| crystal | symmetry | functional | result |
|---|---|---|---|
| Tm2Ni7AlAs3 | I-4m2, #119 | PBE | volume of the conventional unit cell (Z = 2) 383.8 Å³; volume per atom 14.76 Å³ |
| CsRbLi2SnSe4 | P2, #3 | r2SCAN | volume of the conventional unit cell 280.5 Å³; number of atoms in the cell 9 |
| InNiSn | F-43m, #216 | r2SCAN | volume of the conventional unit cell 234.6 Å³; number of formula units Z 4 |
| ZnTe | P63mc, #186 | MACE-MPA-0 (machine-learned potential) | volume of the conventional unit cell 239.1 Å³; number of formula units Z 4 |
| Pb2CSn | P3m1, #156 | r2SCAN | volume of the conventional unit cell 104.1 Å³; number of atoms in the cell 4 |
| ZrMnSi2 | Immm, #71 | PBE | volume of the conventional unit cell 701.8 Å³; number of formula units Z 12; volume per atom 14.62 Å³ |
| Li6PO5I | F-43m, #216 | BEEF-vdW | volume of the conventional unit cell (Z = 4) 607.4 Å³ |
| CsRb3I4 | Cmmm, #65 | r²SCAN+rVV10 | volume of the conventional unit cell 810.6 Å³; number of formula units Z 2 |
| SrMg6Al6Ti2O20 | R-3, #148 | r²SCAN+U | volume of the conventional unit cell (hexagonal axes, 105 atoms) 1030 Å³ |
| PdAlTe2 | P-3m1, #164 | r²SCAN+rVV10 | volume of the conventional unit cell (8 atoms) 222.4 Å³ |
| C15 HfW2 | - | r²SCAN+rVV10 | volume of the conventional unit cell (24 atoms) 433.2 Å³ |
| YSi | Cmcm, #63 | PBEsol | volume of the conventional unit cell 337.8 Å³; number of formula units Z 8 |
| RhAu2Zn3 | P4/mmm | r2SCAN | volume of the conventional unit cell (Z = 1) 88.98 Å³ |
| TiTaVO6 | P42nm | r²SCAN+U | volume of the conventional unit cell 195.7 Å³; number of formula units Z 2; volume per atom 10.87 Å³ |
| HfZrMoCu | F-43m, #216 | HSE06 | volume of the conventional unit cell 283.8 Å³; number of atoms in the cell 16 |
| Pt4Au2Se3S3 | P3m1, #156 | PBEsol | volume of the conventional unit cell 221.3 Å³; number of formula units Z 1; volume per atom 18.44 Å³ |